Computed values

## RbTlInNbTe4 (space group I222)
r²SCAN results
conventional cell volume: 610.8 Å³
number of atoms in the cell: 16
volume per atom: 38.18 Å³